r2SCAN+U predicts that α-MnNaO2 [No. 12] has a Mn NQCC (absolute value) of 21.9 MHz, a highest zero-field quadrupole resonance frequency of the Mn nuclei of 6.15 MHz, an O-site V_zz of -2.79 ×10²¹ V/m², a (V_xx − V_yy)/V_zz at the O site of 0.71, an O NQCC (absolute value) of 1.73 MHz and a highest zero-field quadrupole resonance frequency of the O nuclei of 0.480 MHz.
DFT-r2SCAN gives Cu2SSeSr [No. 63] a S NQCC (absolute value) of 14.8 MHz and a highest zero-field quadrupole resonance frequency of the S nuclei of 7.43 MHz.
r2SCAN+U gives DyH3NiO7S [No. 62] a S NQCC (absolute value) of 1.69 MHz and a highest zero-field quadrupole resonance frequency of the S nuclei of 0.869 MHz.
DFT-r2SCAN gives Zr2AlN [R-3m] an Al NQCC (absolute value) of 19.4 MHz, a highest zero-field quadrupole resonance frequency of the Al nuclei of 5.83 MHz, a N-site V_zz of -0.13 ×10²¹ V/m², a (V_xx − V_yy)/V_zz at the N site of 0.00, a N NQCC (absolute value) of 0.064 MHz and a highest zero-field quadrupole resonance frequency of the N nuclei of 0.048 MHz.
DFT-r2SCAN gives AlCa2O6Ta [No. 14] an Al NQCC (absolute value) of 0.524 MHz, a highest zero-field quadrupole resonance frequency of the Al nuclei of 0.148 MHz, a Ta-site V_zz of 2.45 ×10²¹ V/m², a (V_xx − V_yy)/V_zz at the Ta site of 0.94, a Ta NQCC (absolute value) of 188 MHz and a highest zero-field quadrupole resonance frequency of the Ta nuclei of 36.4 MHz.
DFT-r2SCAN gives Cu3SSe3Ta [No. 160] a Ta NQCC (absolute value) of 192 MHz, a highest zero-field quadrupole resonance frequency of the Ta nuclei of 41.1 MHz, a Se-site V_zz of -7.52 ×10²¹ V/m², a (V_xx − V_yy)/V_zz at the Se site of 0.13, a S-site V_zz of -4.50 ×10²¹ V/m² and a (V_xx − V_yy)/V_zz at the S site of 0.00.
DFT-r2SCAN predicts that Na2O4PRb [No. 121] has a Na NQCC (absolute value) of 4.11 MHz, a highest zero-field quadrupole resonance frequency of the Na nuclei of 2.05 MHz, a P-site V_zz of -0.046 ×10²¹ V/m², a (V_xx − V_yy)/V_zz at the P site of 0.00, an O-site V_zz of 8.24 ×10²¹ V/m² and a (V_xx − V_yy)/V_zz at the O site of 0.05.
r2SCAN+rVV10 gives C26H36Al2Cl6N2 [No. 2] an Al NQCC (absolute value) of 7.03 MHz and a highest zero-field quadrupole resonance frequency of the Al nuclei of 2.09 MHz.